W3MoSe2S6 (P3m1) was studied in r2SCAN+rVV10, where its B0 equals 58 GPa.
Within MACE-MPA-0 (machine-learned potential), tetragonal MnCuNi₂Al₄ (#123) is found to have a C44 of 100.3 GPa, a ν_VRH of 0.299, a polycrystalline longitudinal elastic wave velocity vl of 5.935 km s⁻¹, a transverse wave speed cT in a polycrystalline solid of 3.178 km s⁻¹ and a Debye temperature ΘD from the average sound velocity of 454.5 K.
Within r2SCAN+rVV10, tetragonal La₂AgBi (#123) is found to have a relative change in magnetic moment per unit volumetric strain, (dM/M)/(dV/V) of 0.69 and a K of 56.4 GPa.
Within DFT (r2SCAN), triclinic Zn₄NiSe₅ (#1) is found to have a B0 of 64 GPa.